Calculated properties

Formula; Space group; Case; Functional; Cubic-to-harmonic force ratio in percent at classical thermal displacements; Percent 4-phonon contribution to τ⁻¹ of heat-carrying phonons; Coherences' conductivity κ_C as a percentage of total lattice thermal conductivity
arsenopyrite-type FeAsSe; -; at 600 kelvin; r²SCAN; 17; 7; 2
tetragonal BaSrZn2F8; I-4; at 300 kelvin; r²SCAN; 27; 24; 41
orthorhombic RhPTe; Pbca; at 300 kelvin; r²SCAN; 12; 3; 1
monoclinic NbOBr2 (niobium oxydibromide); C2; at 600 kelvin; r2SCAN+rVV10; 25; 22; 6
Ba3NbP3O; Pnma; at 600 K; r2SCAN+rVV10; 24; 8; 13
tetragonal Cu2GaAlTe4; I-4; at 600 kelvin; r2SCAN+rVV10; 29; 27; 2
triclinic Ba2V2O7 (barium divanadate); P-1; at 300 kelvin; r²SCAN; 15; 12; 29
SrCu3O4; Cmmm; at 600 K; r²SCAN; 28; 16; 16
AgZnTe2; I-42d; at 300 K; r2SCAN+rVV10; 28; 27; 5
cubic La3In2Ga3O12; Ia-3d; at 300 kelvin; r²SCAN; 16; 3; 14
tetragonal Ba3Sc2F12; P4/mbm; at 300 kelvin; r²SCAN; 18; 9; 24
orthorhombic Co2Mn3O8; Pmn21; at 600 kelvin; r2SCAN+U; 19; 8; 7
monoclinic CaSnS2; P21/m; at 300 kelvin; r2SCAN+rVV10; 22; 17; 11
antifluorite Li6CoO4; -; at 300 kelvin; r2SCAN+U; 20; 7; 12
monoclinic BaMg3(P2O7)2; P21/c; at 300 kelvin; r²SCAN; 13; 5; 15
tetragonal Ag6TaVS8; P-4m2; at 300 kelvin; r2SCAN+rVV10; 21; 40; 9
rhombohedral Ca2AgRuO6; R3; at 600 kelvin; r²SCAN; 27; 11; 28